Simulation summary

According to PBE, fluorite-type PtGa2 (Fm-3m) has a volume of the unit cell of 217.0 Å³ and a number of formula units Z of 4.
According to optB86b-vdW, δ-titanium hydride has a unit-cell volume of 85.32 Å³ and a number of formula units Z of 4.
At the r2SCAN level, rhombohedral TlBa2IrNb2O9 (R-3m) shows a volume of the unit cell (hexagonal axes) of 659.7 Å³, a number of atoms in the cell of 45 and a volume per atom of 14.66 Å³.
At the r2SCAN level, monoclinic ZnCd3Ta2N6 (C2/m) shows a cell volume V of 293.7 Å³ and a number of formula units Z of 2.
At the r2SCAN level, Pd4In2SnSb (Pm) shows a unit-cell volume of 155.1 Å³, a number of formula units Z of 1 and a volume per atom of 19.39 Å³.
According to MACE-MPA-0 (machine-learned potential), monoclinic YScN2 (C2/m) has a cell volume V (16 atoms) of 211.5 Å³.
At the r2SCAN level, tetragonal Pd8CuAuIn6 (I4/mmm) shows a unit cell volume of 539.0 Å³ and a number of atoms in the cell of 32.
At the r2SCAN+rVV10 level, hexagonal TaCuAl (P-62m) shows a cell volume (Z = 3) of 131.7 Å³.
At the rVV10 level, SrCaCdI6 (P312) shows a unit cell volume of 365.2 Å³ and a number of atoms in the cell of 9.
At the CHGNet 0.3.0 (machine-learned potential) level, orthorhombic InGaN2 (Pmn2_1) shows a unit cell volume of 109.5 Å³ and a number of formula units Z of 2.
At the r2SCAN+rVV10 level, RbZnPS4 (I-4) shows a unit-cell volume (Z = 2) of 355.5 Å³ and a volume per atom of 25.39 Å³.
According to rVV10, tetragonal FeMoS4Cl (P4/nmm) has a volume of the conventional unit cell of 347.0 Å³, a number of atoms in the cell of 14 and a volume per atom of 24.79 Å³.
According to r2SCAN+rVV10, tetragonal AgCuZnPbTe4 (I-4) has a unit cell volume (Z = 2) of 489.5 Å³ and a volume per atom of 30.59 Å³.
At the PBEsol level, Ag3AuSe2 (R32) shows a conventional cell volume (hexagonal axes) of 443.5 Å³ and a number of formula units Z of 3.
According to PBEsol, tetragonal InSnSb (I4mm) has a volume of the conventional unit cell (6 atoms) of 157.3 Å³.
According to r2SCAN+rVV10, triclinic C19H14Cl2O2 (P-1) has a conventional cell volume (Z = 2) of 764.4 Å³ and a volume per atom of 10.33 Å³.
According to r2SCAN, tetragonal La2ScSi2 (P4/mbm) has a cell volume V of 255.9 Å³ and a number of atoms in the cell of 10.
At the BLYP level, layered perovskite distrontium ruthenate shows a cell volume V of 201.6 Å³ and a number of atoms in the cell of 14.
According to r2SCAN, tetragonal CuZnHgBSe4 (I-4) has a volume of the unit cell of 335.5 Å³ and a number of atoms in the cell of 16.
At the r2SCAN level, monoclinic Ni3S (C2/m) shows a cell volume of 186.9 Å³, a number of formula units Z of 4 and a volume per atom of 11.68 Å³.
According to HSE06, tetragonal TiCdMg2 (P4/mmm) has a unit-cell volume (Z = 1) of 78.70 Å³.
At the r2SCAN level, Mo2FeBe3 (P63/mmc) shows a volume of the conventional unit cell of 131.6 Å³, a number of atoms in the cell of 12 and a volume per atom of 10.97 Å³.
At the MS0 level, AuSbTe (C2/m) shows a conventional cell volume of 303.8 Å³, a number of formula units Z of 4 and a volume per atom of 25.32 Å³.
At the r2SCAN level, Ti6IrGa (Pm-3) shows a unit cell volume (Z = 1) of 127.7 Å³ and a volume per atom of 15.96 Å³.